With r2SCAN, we obtain for ScCu2O4 (space group I41/a) a D(E) averaged from about 0.4 eV below to about 0.4 eV above EF of 0.257 states/eV per atom, a spin polarisation near the Fermi level of 87.65 % and a highest spin moment of any atom of 0.316 μ_B.